First-principles data

Within r2SCAN+SOC, electrons in GaRhF6 [R-3] is found to have a maximum power factor per unit relaxation time (PF/τ) at room temperature of 20 ×10¹⁰ W/(m K² s), a maximum power factor per unit relaxation time (PF/τ) at 600 K of 35 ×10¹⁰ W/(m K² s) and a maximum power factor per unit relaxation time (PF/τ) at 900 K of 39 ×10¹⁰ W/(m K² s).
Mobile holes (h⁺) in V₂O₅ [Fdd2, no. 43] was studied in HSE06+SOC (remark: The holes are so heavy that they may hop rather than move in bands, which the calculation assumes), where its maximum power factor per unit relaxation time (PF/τ) at room temperature equals 11 ×10¹⁰ W/(m K² s), its maximum power factor per unit relaxation time (PF/τ) at 600 K equals 12 ×10¹⁰ W/(m K² s) and its maximum power factor per unit relaxation time (PF/τ) at 900 K equals 12 ×10¹⁰ W/(m K² s).
Within r2SCAN+SOC, holes in half-Heusler LiZnAs [F-43m] is found to have a maximum power factor per unit relaxation time (PF/τ) for Seebeck magnitudes ≥ 100 μV/K at room temperature of 7.3 ×10¹⁰ W/(m K² s) and a maximum power factor per unit relaxation time (PF/τ) for Seebeck magnitudes ≥ 100 μV/K at 600 K of 30 ×10¹⁰ W/(m K² s).
Mobile holes (h⁺) in ordered Sb₂Se₁.₅S₁.₅ [P2₁/m, no. 11] was studied in HSE06+SOC, where its maximum power factor per unit relaxation time (PF/τ) at room temperature equals 6.5 ×10¹⁰ W/(m K² s), its maximum power factor per unit relaxation time (PF/τ) at 600 K equals 15 ×10¹⁰ W/(m K² s) and its maximum power factor per unit relaxation time (PF/τ) at 900 K equals 26 ×10¹⁰ W/(m K² s).
Conduction-band electrons in Pd₂La₂O₅ [P4₂/m, no. 84] was studied in HSE06+SOC, where its maximum power factor per unit relaxation time (PF/τ) at room temperature equals 9.5 ×10¹⁰ W/(m K² s), its maximum power factor per unit relaxation time (PF/τ) at 600 K equals 18 ×10¹⁰ W/(m K² s) and its maximum power factor per unit relaxation time (PF/τ) at 900 K equals 22 ×10¹⁰ W/(m K² s).
Mobile holes (h⁺) in LaI₃ [Cmcm, no. 63] was studied in r2SCAN+SOC, where its maximum power factor per unit relaxation time (PF/τ) at room temperature equals 3.9 ×10¹⁰ W/(m K² s), its maximum power factor per unit relaxation time (PF/τ) at 600 K equals 11 ×10¹⁰ W/(m K² s) and its maximum power factor per unit relaxation time (PF/τ) at 900 K equals 18 ×10¹⁰ W/(m K² s).
Within HSE06+SOC, conduction-band electrons in HgCu₂GeSe₂S₂ [C2, no. 5] is found to have a maximum power factor per unit relaxation time (PF/τ) at room temperature of 1.7 ×10¹⁰ W/(m K² s), a maximum power factor per unit relaxation time (PF/τ) at 600 K of 7.1 ×10¹⁰ W/(m K² s) and a maximum power factor per unit relaxation time (PF/τ) at 900 K of 15 ×10¹⁰ W/(m K² s).
Conduction-band electrons in InScO₃ [P6₃/mmc, no. 194] was studied in HSE06+SOC, where its maximum power factor per unit relaxation time (PF/τ) at room temperature equals 2.3 ×10¹⁰ W/(m K² s), its maximum power factor per unit relaxation time (PF/τ) at 600 K equals 6.6 ×10¹⁰ W/(m K² s) and its maximum power factor per unit relaxation time (PF/τ) at 900 K equals 12 ×10¹⁰ W/(m K² s).
Within r2SCAN+SOC, mobile holes (h⁺) in Zn₂Sr₂O₂TeSe [P3m1, no. 156] is found to have a maximum power factor per unit relaxation time (PF/τ) at room temperature of 4.3 ×10¹⁰ W/(m K² s), a maximum power factor per unit relaxation time (PF/τ) at 600 K of 7.4 ×10¹⁰ W/(m K² s) and a maximum power factor per unit relaxation time (PF/τ) at 900 K of 10 ×10¹⁰ W/(m K² s).
Within HSE06+SOC, holes in Ag2InAlSe4 [I-4] is found to have a maximum power factor per unit relaxation time (PF/τ) at room temperature of 12 ×10¹⁰ W/(m K² s), a maximum power factor per unit relaxation time (PF/τ) at 600 K of 31 ×10¹⁰ W/(m K² s) and a maximum power factor per unit relaxation time (PF/τ) at 900 K of 44 ×10¹⁰ W/(m K² s).
Within r2SCAN+SOC, conduction-band electrons in NaCl-type NdN (remark: The undoped crystal's own electrons and holes change the coefficient by 10 μV/K or more up to 10¹⁸ per cm³ at 300 K, up to 10¹⁹ at 600 K and up to 10²⁰ at 900 K, and the second set's often at heavier doping and lower temperature too. Those values hang on the gap, and on giving electrons and holes the same relaxation time. r2SCAN usually makes a gap too narrow. In the DFT code and without spin-orbit coupling, HSE06 gives these bands a gap of 0.58 eV) is found to have a maximum power factor per unit relaxation time (PF/τ) at room temperature of 6.8 ×10¹⁰ W/(m K² s), a maximum power factor per unit relaxation time (PF/τ) at 600 K of 19 ×10¹⁰ W/(m K² s) and a maximum power factor per unit relaxation time (PF/τ) at 900 K of 35 ×10¹⁰ W/(m K² s).
Mobile holes (h⁺) in BaPdS₂O₈ [C2/m, no. 12] was studied in HSE06+SOC (remark: The holes are so heavy that they may hop rather than move in bands, which the calculation assumes), where its maximum power factor per unit relaxation time (PF/τ) at room temperature equals 12 ×10¹⁰ W/(m K² s), its maximum power factor per unit relaxation time (PF/τ) at 600 K equals 13 ×10¹⁰ W/(m K² s) and its maximum power factor per unit relaxation time (PF/τ) at 900 K equals 13 ×10¹⁰ W/(m K² s).